Calculated properties

Ba3 Cr1 O5 in I4/mcm, double counting: following, kelvin: 600 | PBEsol+DMFT at 600 K, paramagnetic | computed energy gap of the paramagnetic state from dynamical mean-field theory 1.4 eV | maximum persistent local moment μ_loc (one Cartesian component, paramagnetic DMFT) 1.8 μ_B | maximum DMFT instantaneous local moment √⟨m_z²⟩ 2.21 μ_B
Mn1 O6 Ta2 in P42/mnm, double counting: following, kelvin: 600 | PBEsol+DMFT at 600 K, paramagnetic | computed energy gap of the paramagnetic state from dynamical mean-field theory 2.8 eV | maximum persistent local moment μ_loc (one Cartesian component, paramagnetic DMFT) 4.8 μ_B | maximum DMFT instantaneous local moment √⟨m_z²⟩ 4.83 μ_B
Br6 Li1 Mn1 Ru1 in P312, double counting: following, kelvin: 600 | PBEsol+DMFT at 600 K, paramagnetic | computed energy gap of the paramagnetic state from dynamical mean-field theory 0.5 eV | maximum persistent local moment μ_loc (one Cartesian component, paramagnetic DMFT) 4.8 μ_B
Fe1 K2 O3 in Cmcm, double counting: following, kelvin: 600 | PBEsol+DMFT at 600 K, paramagnetic | computed energy gap of the paramagnetic state from dynamical mean-field theory 0.4 eV | maximum persistent local moment μ_loc (one Cartesian component, paramagnetic DMFT) 3.7 μ_B | maximum DMFT instantaneous local moment √⟨m_z²⟩ 3.86 μ_B
Fe1 Li2 O3 in C2/m, double counting: following, kelvin: 600 | PBEsol+DMFT at 600 K, paramagnetic | computed energy gap of the paramagnetic state from dynamical mean-field theory 0.7 eV | maximum persistent local moment μ_loc (one Cartesian component, paramagnetic DMFT) 3.8 μ_B | maximum DMFT instantaneous local moment √⟨m_z²⟩ 3.92 μ_B
Cl6 Mg2 V1 in P-31m, double counting: following, kelvin: 600 | PBEsol+DMFT at 600 K, paramagnetic | computed energy gap of the paramagnetic state from dynamical mean-field theory 3.1 eV | maximum persistent local moment μ_loc (one Cartesian component, paramagnetic DMFT) 3.0 μ_B | maximum DMFT instantaneous local moment √⟨m_z²⟩ 3.04 μ_B
Cr1 Nb1 O6 V1 in Cmmm, double counting: following, kelvin: 600 | PBEsol+DMFT at 600 K, paramagnetic | computed energy gap of the paramagnetic state from dynamical mean-field theory 0.5 eV | maximum persistent local moment μ_loc (one Cartesian component, paramagnetic DMFT) 2.9 μ_B | maximum DMFT instantaneous local moment √⟨m_z²⟩ 3.07 μ_B
Mn1 Na2 O4 in Fd-3m, double counting: following, kelvin: 600 | PBEsol+DMFT at 600 K, paramagnetic | computed energy gap of the paramagnetic state from dynamical mean-field theory 0.0 eV | DMFT quasiparticle mass enhancement m*/m_b 1.9 | DMFT electronic specific heat coefficient per formula unit 31.8 mJ/(mol K²) | maximum persistent local moment μ_loc (one Cartesian component, paramagnetic DMFT) 0.8 μ_B | maximum DMFT instantaneous local moment √⟨m_z²⟩ 1.91 μ_B